Calculated properties

formula  space group  theory  result
AuCu₂Si  Pnma  r2SCAN  energy above hull 57 meV/atom; cohesive energy 3.97 eV/atom; states at Fermi level 0.35 per eV per atom; unenhanced Sommerfeld coefficient 3.32 mJ/(mol K²); density 10.4 g/cm³; formation energy with spin-orbit coupling -0.007 eV/atom
AgAlCuZr  F4̄3m  r2SCAN  energy above hull 121 meV/atom; cohesive energy 4.25 eV/atom; states at Fermi level 0.32 per eV per atom; unenhanced Sommerfeld coefficient 3.00 mJ/(mol K²); density 7.28 g/cm³
As₂CoZr  P4/nmm  r2SCAN  energy above hull 53 meV/atom; cohesive energy 4.76 eV/atom; states at Fermi level 0.30 per eV per atom; unenhanced Sommerfeld coefficient 2.80 mJ/(mol K²); density 7.66 g/cm³
TaMo3BeB3  Amm2  r2SCAN  energy above hull 0.0 meV/atom; cohesive energy 6.48 eV/atom; states at Fermi level 0.41 per eV per atom; unenhanced Sommerfeld coefficient 7.76 mJ/(mol K²); density 9.82 g/cm³; formation energy with spin-orbit coupling -0.580 eV/atom
Hf₂InRh₂  P4/mbm  r2SCAN  energy above hull 27 meV/atom; cohesive energy 5.98 eV/atom; states at Fermi level 0.56 per eV per atom; unenhanced Sommerfeld coefficient 6.55 mJ/(mol K²); density 12.27 g/cm³; formation energy with spin-orbit coupling -0.786 eV/atom
N₆TaY₅  C2/m  r2SCAN  energy above hull 29 meV/atom; cohesive energy 6.60 eV/atom; states at Fermi level 0.19 per eV per atom; unenhanced Sommerfeld coefficient 5.4 mJ/(mol K²); density 7.20 g/cm³; formation energy with spin-orbit coupling -1.828 eV/atom
CCaGa₂Ru₂  P4/mmm  r2SCAN  energy above hull 0.0 meV/atom; cohesive energy 5.04 eV/atom; states at Fermi level 0.22 per eV per atom; unenhanced Sommerfeld coefficient 3.18 mJ/(mol K²); density 7.04 g/cm³
Cs2Co3FeF12  R-3m  r²SCAN+U  energy above hull 1 meV/atom; states at Fermi level 0.14 per eV per atom; unenhanced Sommerfeld coefficient 5.8 mJ/(mol K²); density 4.29 g/cm³
Mg6PdGa  I4/mmm  r2SCAN  energy above hull 60 meV/atom; cohesive energy 2.37 eV/atom; states at Fermi level 0.28 per eV per atom; unenhanced Sommerfeld coefficient 5.36 mJ/(mol K²); density 3.41 g/cm³
Ga₂SbY  P4/mmm  r2SCAN  energy above hull 192 meV/atom; cohesive energy 3.60 eV/atom; states at Fermi level 0.28 per eV per atom; unenhanced Sommerfeld coefficient 2.64 mJ/(mol K²); density 6.62 g/cm³; formation energy with spin-orbit coupling -0.513 eV/atom
AlCrRh₆  P4/mmm  r2SCAN  energy above hull 44 meV/atom; cohesive energy 5.29 eV/atom; states at Fermi level 0.81 per eV per atom; unenhanced Sommerfeld coefficient 15.28 mJ/(mol K²); density 10.66 g/cm³
Au₂Si₂Sr₅  Cmce  r2SCAN  energy above hull 57 meV/atom; cohesive energy 3.38 eV/atom; states at Fermi level 0.69 per eV per atom; unenhanced Sommerfeld coefficient 14.67 mJ/(mol K²); density 5.33 g/cm³; formation energy with spin-orbit coupling -0.583 eV/atom